Calculated properties

Sr2Pd3InSb4 (P-4m2)
functional: r2SCAN+rVV10
conventional cell volume (10 atoms): 243.1 Å³
volume per atom: 24.31 Å³